{"formula": "CuCrHfS4", "sg": "Imma", "case": "at 300 K", "xc": "r²SCAN", "cubic-to-harmonic force ratio in percent at classical thermal displacements": 19, "four-phonon percentage of the total scattering rate of heat-carrying phonons": 8, "percentage contribution of tunneling to thermal conductivity": 3}
{"formula": "Sr₂AuAs", "sg": "No. 225", "case": "calculated at 300 K", "xc": "r2SCAN+rVV10", "cubic-to-harmonic force ratio in percent at classical thermal displacements": 22, "four-phonon percentage of the total scattering rate of heat-carrying phonons": 11, "percentage contribution of tunneling to thermal conductivity": 10}
{"formula": "CaAsP", "sg": "No. 6", "case": "calculated at 600 K", "xc": "r²SCAN", "cubic-to-harmonic force ratio in percent at classical thermal displacements": 28, "four-phonon percentage of the total scattering rate of heat-carrying phonons": 10, "percentage contribution of tunneling to thermal conductivity": 8}
{"formula": "NiFeSe₄", "sg": "No. 14", "case": "calculated at 600 K", "xc": "r²SCAN", "cubic-to-harmonic force ratio in percent at classical thermal displacements": 19, "four-phonon percentage of the total scattering rate of heat-carrying phonons": 13, "percentage contribution of tunneling to thermal conductivity": 5}